Calculated properties

compound & symmetry & case & functional & remark & result \\
\hline
cubic Rb$_2$AgLuF$_6$ & Fm$\bar{3}$m & - & PBEsol & doubtful & hole effective mass (harmonic mean over directions) 1.969 m_0 \\
BaZrO3 & I4/mcm & +4.5% shear strain between [100] and [001] & WC & doubtful & hole effective mass (harmonic mean over directions) 1.696 m_0 \\
monoclinic RbTlCuAuI$_4$ & C2 & - & PBEsol & - & hole effective mass (harmonic mean over directions) 1.716 m_0; max. Γ phonon freq. (computed cell) 249.5 cm-1 \\
triclinic Ba$_4$Hg$_2$AsP$_3$ & P1 & P1 ordering, 44% unlike pairs & PBEsol & doubtful: it relaxed to a cell whose proportions differ from the given one's by over 8% & hole effective mass (harmonic mean over directions) 0.248 m_0; E$_{rel}$ (reference: Cm ordering, 44% unlike pairs) 4.016 meV atom⁻¹ \\
rhombohedral BeCd$_2$ZnSe$_4$ & R3m & - & SOGGA & - & hole effective mass (harmonic mean over directions) 0.253 m_0 \\
monoclinic Cs$_2$Rb$_2$IBr$_3$ & Cm & - & r²SCAN & doubtful & hole effective mass (harmonic mean over directions) 2.061 m_0 \\
InGa2Te2Se & Cm & - & r2SCAN+D3(BJ) & - & hole effective mass (harmonic mean over directions) 0.622 m_0 \\
monoclinic NiS$_6$F$_2$ & C2/m & - & rVV10 & not the ground state & hole effective mass (harmonic mean over directions) 1.809 m_0; largest local magnetic moment (spin contribution) 1.541 Bohr magnetons \\
orthorhombic PbCd$_3$Se$_2$S$_2$ & Pmm2 & - & r²SCAN & doubtful & hole effective mass (harmonic mean over directions) 1.431 m_0 \\
Bi3SbO2Te4 & Cm & - & LDA & - & hole effective mass (harmonic mean over directions) 0.500 m_0 \\
trigonal Li$_{14}$P$_2$N$_6$O$_3$ & P$\bar{3}$ & ε$_{biax}$ = +1.2% in the (0001) plane & r²SCAN & doubtful & hole effective mass (harmonic mean over directions) 2.608 m_0 \\
monoclinic Sr$_2$BiSbO$_6$ & C2/m & - & LDA & doubtful & hole effective mass (harmonic mean over directions) 1.108 m_0 \\
monoclinic GaAl$_2$B$_2$N$_5$ & Cm & - & r2SCAN+D3(BJ)-ATM & doubtful & hole effective mass (harmonic mean over directions) 0.809 m_0 \\
monoclinic RbKBi$_2$F$_8$ & C2/m & - & r²SCAN & doubtful & hole effective mass (harmonic mean over directions) 3.548 m_0 \\
monoclinic CaBiSe$_2$Br & C2/m & ε$_{biax}$ = +0.75% in the (001) plane & r²SCAN & - & hole effective mass (harmonic mean over directions) 1.948 m_0; E(ε) − E(0) 0.615 meV atom⁻¹; average in-plane stress (tensile positive) 0.475 GPa \\
orthorhombic Hf$_2$ZrSiO$_8$ & Cmm2 & fixed Hf$_2$TiSiO$_8$ cell & mBJ & - & hole effective mass (harmonic mean over directions) 2.507 m_0 \\
Ba2BiSbO6 & R-3 & - & LDA & doubtful & hole effective mass (harmonic mean over directions) 0.964 m_0 \\
MgGeIn2Sb2O8 & Cm & on the lattice of MgGeAl2In2O8 & r²SCAN & - & hole effective mass (harmonic mean over directions) 1.321 m_0 \\
Y2HfTiN2O4 & C2 & - & HSE06 & - & hole effective mass (harmonic mean over directions) 1.096 m_0 \\
monoclinic ScLu$_2$AlO$_6$ & C2/m & - & r²SCAN & - & hole effective mass (harmonic mean over directions) 1.300 m_0 \\
orthorhombic Pb$_2$MgSe$_3$ & Immm & ε$_{biax}$ = +2% in the (001) plane & EV93 & - & hole effective mass (harmonic mean over directions) 0.242 m_0 \\
trigonal Hf$_2$CN$_4$ & P$\bar{3}$m1 & ε$_{biax}$ = +3% in the (0001) plane & SCAN+rVV10 & doubtful & hole effective mass (harmonic mean over directions) 1.028 m_0 \\
palmierite-type Ba$_3$V$_2$O$_8$ & - & - & TASK & - & hole effective mass (harmonic mean over directions) 2.485 m_0 \\
monoclinic C$_4$H$_9$NO$_4$Se & Pc & +1.6% biaxial (001) strain at constant perpendicular cell length & rVV10 & - & hole effective mass (harmonic mean over directions) 2.479 m_0; E(ε) − E(0) 0.599 meV atom⁻¹; average in-plane stress (tensile positive) 0.591 GPa \\
rhombohedral NiCdF$_6$ & R$\bar{3}$ & -2% strain applied along the [0001] axis & r²SCAN & - & hole effective mass (harmonic mean over directions) 4.372 m_0; E(ε) − E(0) 0.910 meV atom⁻¹; uniaxial stress (tension positive) -1.088 GPa \\
tetragonal Cd$_4$ZnS$_5$ & I$\bar{4}$m2 & - & TASK & - & hole effective mass (harmonic mean over directions) 0.468 m_0 \\
rhombohedral LiK$_2$BiBr$_6$ & R3 & - & r²SCAN & - & hole effective mass (harmonic mean over directions) 1.980 m_0; Hill shear modulus 4.93 GPa; Hill Young's modulus E$_H$ 13.47 GPa; elastic tensor component C$_{11}$ 29.59 GPa; elastic tensor component C$_{12}$ 18.20 GPa \\
cubic SrCu$_3$Si$_4$O$_{12}$ & Im$\bar{3}$ & - & vdW-DF2 & doubtful & hole effective mass (harmonic mean over directions) 4.639 m_0 \\
rhombohedral BaPdO$_3$ & R$\bar{3}$ & - & PBEsol & doubtful: two programs disagree under PBEsol & hole effective mass (harmonic mean over directions) 3.199 m_0 \\
AuAlSe2O8 & C2/m & - & rMS-RPBEl & doubtful & hole effective mass (harmonic mean over directions) 6.647 m_0 \\
tetragonal LiAlS$_2$ & P$\bar{4}$m2 & - & r²SCAN & doubtful & hole effective mass (harmonic mean over directions) 1.228 m_0 \\
trigonal BaSn$_2$Te$_3$ & P$\bar{3}$m1 & - & PBEsol & - & hole effective mass (harmonic mean over directions) 0.202 m_0 \\